First-principles data

Calculations on positive charge carriers (holes) in ZnSr<sub>2</sub>SbN [P2<sub>1</sub>/m, no. 11] with r2SCAN + spin-orbit coupling (remark: The undoped crystal's own electrons and holes change the coefficient by 10 μV/K or more up to 10¹⁹ per cm³ at 900 K, and the second set's often at heavier doping and lower temperature too. Those values hang on the gap, and on giving electrons and holes the same relaxation time. r2SCAN usually makes a gap too narrow. HSE06 gives these bands a gap of 1.00 eV) yield a thermopower at room temperature for a doping level of 1e+18 cm⁻³ of 395 μV/K, a thermopower at room temperature for a doping level of 1e+19 cm⁻³ of 207 μV/K and a thermopower at room temperature for a doping level of 1e+20 cm⁻³ of 75 μV/K.
Calculations on CoGe<sub>2</sub> [C2/m, no. 12] with r2SCAN meta-GGA yield an electric field gradient (EFG) V<sub>zz</sub> at cobalt nuclei of 1.40 ×10²¹ V/m², a Co-site field-gradient asymmetry parameter of 0.60, a modulus of the cobalt nuclear quadrupole coupling e²Qq/h of 14.2 MHz and a highest ν<sub>NQR</sub>(Co) of 2.93 MHz.
Calculations on pyrochlore Ca<sub>2</sub>Ta<sub>2</sub>O<sub>7</sub>(100) on a tetragonal HfO<sub>2</sub>(001) substrate with r2SCAN+rVV10 yield a work of separation W<sub>sep</sub> of 1.53 J/m², a closest atomic contact across the interface of 2.07 Å and an interfacial dipole of 0.515 eV.
With r2SCAN meta-GGA, we obtain for Y4Si3 [I-43d] a shear modulus of 47.4 GPa, an E of 117 GPa, a Poisson ratio (ν) of 0.23, a theoretical density of 4.30 g/cc, a bulk modulus of 72.9 GPa and a universal anisotropy of 0.28.
With SevenNet-l3i5 (machine-learned potential), we obtain for Hg<sub>4</sub>ZnSe<sub>2</sub>Te<sub>3</sub> [I-4m2, no. 119] an E<sub>form</sub> of -0.24 eV per atom.
Calculations on GaIn<sub>4</sub>AsSb<sub>4</sub> [Imm2, no. 44] (at p = 4.5 GPa) with PET-OMat-S (machine-learned potential) (remark: without LO-TO splitting) yield a highest Γ-point phonon frequency of 217 cm⁻¹.
Calculations on AuEr [Cmcm, no. 63] with r2SCAN meta-GGA (remark: metallic, and in good metals electrons carry most of the heat) yield a B/G ratio of 5.67, a longitudinal speed of sound of 2.99 km s⁻¹, a speed of sound (transverse waves) of 1.13 km s⁻¹, a v<sub>m</sub> of 1.28 km s⁻¹, a Θ<sub>D</sub> of 135 K and a theoretical minimum κ<sub>L</sub> of 0.36 W/mK.
With r2SCAN+U+rVV10, we obtain for MnTlNa<sub>2</sub>Cl<sub>8</sub> [P-1, no. 2] a Mn–Cl nearest-neighbor distance of 2.27 Å, a Tl–Cl nearest-neighbor distance of 2.48 Å and a Na–Cl nearest-neighbor distance of 2.72 Å.
With r2SCAN meta-GGA, we obtain for ReCa<sub>3</sub>N<sub>3</sub> [P6<sub>3</sub>/m, no. 176] a theoretical density of 4.84 g/cc, an energy relative to competing phases of 70 meV/atom, a cohesive energy E<sub>c</sub> of 4.95 eV per atom and a total density of states (TDOS) at E<sub>F</sub> of 0.31 per eV per atom.
With r2SCAN meta-GGA, we obtain for Sc2(TeO3)3 [P63/m] (at 600 K) a heat-carrier mean free path (median) of 10 nm, a median group speed of heat-conducting phonon modes of 2.0 km s⁻¹ and a median relaxation time of heat-carrying phonons of 4.6 ps.
Calculations on CuK<sub>3</sub>S<sub>2</sub> [R-3c, no. 167] with r2SCAN+rVV10 shifted to the HSE06 gap yield a static refractive index n(0) of 1.84, a high-frequency dielectric constant of 3.37, a 589 nm refractive index of 1.90, a long-wavelength Δn of 0.168, a Δn at 589 nm of 0.196 and a ν<sub>d</sub> of 17.
With r2SCAN meta-GGA, we obtain for the (101) surface of ZrIn [P4/mmm] (ending in ZrIn over ZrIn) a Δz of surface Zr (positive away from the slab center) of -0.10 Å and a Δz of surface In (positive away from the slab center) of 0.14 Å.
With r2SCAN meta-GGA, we obtain for Ga<sub>3</sub>PtLa<sub>2</sub> [Pmm2, no. 25] an elastic constant C<sub>44</sub> of 34.1 GPa, an elastic constant C<sub>55</sub> of 26.7 GPa and an elastic constant C<sub>66</sub> of 35.7 GPa.
With r2SCAN meta-GGA, we obtain for Mn<sub>6</sub>ScGe<sub>6</sub> [Immm, no. 71] a Mn–Ge nearest-neighbor distance of 2.49 Å, a minimum Ge–Ge interatomic distance of 2.60 Å and a Sc–Ge nearest-neighbor distance of 2.75 Å.
With r2SCAN meta-GGA, we obtain for Rh<sub>9</sub>Zr<sub>3</sub>Y<sub>3</sub>Si<sub>2</sub> [P-62m, no. 189] an electric field gradient (EFG) V<sub>zz</sub> at yttrium nuclei of 2.19 ×10²¹ V/m², an Y-site field-gradient asymmetry parameter of 0.66, an electric field gradient (EFG) V<sub>zz</sub> at zirconium nuclei of -3.49 ×10²¹ V/m², a Zr-site field-gradient asymmetry parameter of 0.96, a modulus of the zirconium nuclear quadrupole coupling e²Qq/h of 14.8 MHz and a highest ν<sub>NQR</sub>(Zr) of 3.95 MHz.
Calculations on hexagonal Sb<sub>2</sub>Te [P-3m1, no. 164] with r2SCAN+rVV10 yield an imaginary part of the interband dielectric function at 3 eV of 12 and an imaginary part of the interband dielectric function at 5 eV of 3.5.
With r2SCAN+rVV10 with HSE06 band edges, we obtain for Pm-3m NdZn(100) on Fm-3m MgS(100) (remark: this method failed a lab check: a barrier's change between two metals on one substrate; 4f levels left out) a Schottky barrier to the conduction band of 0.870 eV and a Schottky barrier to the valence band of 2.96 eV.
With r2SCAN with HSE06 band edges, we obtain for Y<sub>2</sub>In in contact with Si(100) (remark: this method failed its lab check) a Schottky barrier to the conduction band of 0.08 eV and a Schottky barrier to the valence band of 1.04 eV.
With r2SCAN meta-GGA, we obtain for Co<sub>8</sub>Fe [I4/mmm, no. 139] a Fermi-level density of states of 0.72 per eV per atom.
With r2SCAN+rVV10, we obtain for chalcopyrite AlAgS<sub>2</sub> a κ<sub>L</sub> along a at room temperature (BTE, r2SCAN) of 1.09 W/mK, a lattice thermal cond. κ<sub>latt</sub> ∥ b (T = 300 K, r2SCAN, Boltzmann eq.) of 1.09 W/mK, a lattice thermal conductivity along the c axis at room temperature (BTE, r2SCAN) of 0.98 W/mK, a phonon mean-free-path at a normalised accumulated thermal conductivity of 0.5 at room temperature (Peierls–Boltzmann equation, r²SCAN) of 4.4 nm, a lattice contribution to the thermal conductivity at room temperature (directional average, single isotope per element, r2SCAN + BTE) of 1.06 W/mK and a four-phonon contribution to the total scattering rate of heat-carrying phonons at room temperature (BTE, r2SCAN) of 34.3 %.
With r2SCAN with HSE06 band edges, we obtain for Pt vacancy in PtAs2 [Pa-3] (remark: further charges may be stable) a (3−/4−) charge transition level above the VBM of 0.49 eV and a (3−/4−) charge transition level below the CBM of 0.12 eV.
With r2SCAN meta-GGA, we obtain for ZnMn<sub>2</sub>C [R-3m, no. 166] a magnetic moment per atom of 1.24 μB per atom.
With r2SCAN+rVV10 shifted to the HSE06 gap, we obtain for CdH<sub>2</sub>SCl<sub>2</sub> [Cmc2<sub>1</sub>, no. 36] a refractive index at 589 nm for light polarized along a of 1.88, a n<sub>b</sub>(589 nm) of 1.85 and a refractive index n in the crystallographic c direction at λ = 589 nm of 1.92.
Calculations on Ta4AuSiC2 [P-6m2] with r2SCAN meta-GGA yield an ω<sub>p</sub> of 3.70 eV, a root mean square (RMS) electron velocity on the Fermi surface of 4.52 ×10⁵ m/s, an electrical resistivity times electron MFP of 17.9 ×10⁻¹⁶ Ω m², a min. plasma freq. of 2.92 eV, a maximum plasma frequency of 4.03 eV and a product of bulk resistivity and mean free path (ρ<sub>0λ</sub>) along the optimal axis of 14.8 ×10⁻¹⁶ Ω m².